First-principles data

1. praseodymium zirconium chloride (PrZrCl$_{7}$) [P$\bar{1}$]: r²SCAN+rVV10 unit cell volume (18 atoms) 559.8 Å³